First-principles data

| Crystal | Symmetry | Theory | Volume per atom [Å^3/atom] |
|---|---|---|---|
| In6O12Po | No. 148 | r²SCAN | 12.7 |